DFT results

compound	space group	functional	remark	result
Ag5Sn	R32	r²SCAN	-	lowest optical phonon frequency at Γ (imaginary shown as negative) 64.87 cm⁻¹
SnVS3Se	#6	SCAN	-	calculated band-gap energy 0.0 eV
CoPSe	P21/c	r2SCAN+SOC	The undoped crystal's own electrons and holes change the coefficient by 10 μV/K or more up to 10¹⁹ per cm³ at 600 K and up to 10²⁰ at 900 K, and the second set's often at heavier doping and lower temperature too. Those values hang on the gap, and on giving electrons and holes the same relaxation time. r2SCAN usually makes a gap too narrow. HSE06 gives these bands a gap of 0.92 eV	intrinsic carrier density at room temperature 1.3e+17 per cm³; intrinsic carrier density at 600 K 5.8e+18 per cm³; intrinsic carrier density at 900 K 2.8e+19 per cm³
W3MoB4	Imm2	r²SCAN	-	electronic density of states at the Fermi level N(EF) 0.29 per eV per atom
CoS2(100) (Pa-3) on a Cs2Se3(010) (Cmc21) substrate	-	r2SCAN+rVV10	-	closest atomic contact across the interface 3.47 Å; interface dipole potential step ΔV 2.12 eV
Ga3AuAg4Sr2	#115	r²SCAN	-	nearest-neighbour Ag–Ga distance 2.57 Å; nearest-neighbour Ag–Au distance 2.74 Å; nearest-neighbour Sr–Ag distance 3.39 Å
CdP2O6 (cadmium metaphosphate)	#61	r²SCAN	-	effective mass of electrons 0.54 m0
Ga2In3NiY3	#189	r²SCAN	-	main component Vzz of the EFG tensor at In -9.43 ×10²¹ V/m²; electric field gradient asymmetry η at the indium nucleus 0.35; absolute value of the nuclear quadrupole coupling constant of indium 176 MHz; maximum indium nuclear quadrupole resonance (NQR) frequency 29.1 MHz; main component Vzz of the EFG tensor at Ga -8.02 ×10²¹ V/m²; electric field gradient asymmetry η at the gallium nucleus 0.00